Simulation summary

- La3SeI7 (space group #156): r2SCAN+rVV10 energy above hull (E_hull) 94 meV per atom, energy of cohesion 4.09 eV per atom, D_calc 4.66 g/cm^3, energy of formation including the spin-orbit interaction -1.754 eV per atom
- Sm2Zn6Ge3 (space group #189): DFT (r2SCAN) bare Drude plasma energy 1.99 eV, minimum unscreened ħω_p over polarizations 1.81 eV, lowest plasmon excitation energy 14.86 eV, solar absorptivity of the opaque material 43 %, luminous transmittance of a 10 nm thick film 10 %, width of the hyperbolic frequency range 0.00 eV
- InSe3 (space group #1): HSE06+D3(BJ) bulk modulus K 24 GPa
- ordered Cd0.25Zn0.75Se0.25Te0.75 (space group #38), (010)-plane biaxial strain: -0.5%: PET-OMAD-S (machine-learned potential) cell volume per atom 28 A^3/atom
- La4Ag3Sn (space group #139): DFT (r2SCAN) density of states at the Fermi energy including spin-orbit interaction 0.88 per eV per atom
- V3O7 (space group #139): r2SCAN+U DOS at the Fermi level 0.068 per eV per atom
- tetragonal scheelite BiVO4 (space group #88): HSEsol softest optical mode frequency at q = 0 (negative if unstable) 51.22 1/cm
- BiOF(001)/PbS(100): r2SCAN+rVV10 with HSE06 band edges valence band offset Ev(BiOF) − Ev(PbS) -3.23 eV, conduction band offset Ec(BiOF) − Ec(PbS) 0.533 eV